First-principles data

r2SCAN+rVV10 predicts that MnTeSe4 [P2/m, no. 10] has a conventional cell volume (Z = 1) of 144.2 Å³.
r2SCAN gives Cr4Cd2CAs [P-3m1] (remark: not the ground state; doubtful) a volume of the unit cell of 107.8 Å³ and a number of atoms in the cell of 8.
MACE-MPA-0 (machine-learned potential) gives NbAu2 [P6/mmm, no. 191] a volume of the unit cell (Z = 1) of 52.50 Å³.
LDA predicts that MnFe2PdNi8 [Pmmm] has a unit cell volume of 128.6 Å³ and a number of formula units Z of 1.
PBEsol gives KSrTa2O6 [P4/mmm] a cell volume (Z = 1) of 128.0 Å³ and a volume per atom of 12.80 Å³.
r2SCAN+rVV10 predicts that RbSn2IBr4 [I4/mcm] has a volume of the conventional unit cell (32 atoms) of 1105 Å³ and a volume per atom of 34.54 Å³.
PBEsol predicts that Ti3VNiZn [Imm2, no. 44] has a unit cell volume of 344.0 Å³, a number of atoms in the cell of 24 and a volume per atom of 14.33 Å³.
LDA predicts that Ga2SeI4 [I4/mmm, no. 139] has a unit cell volume (14 atoms) of 456.8 Å³.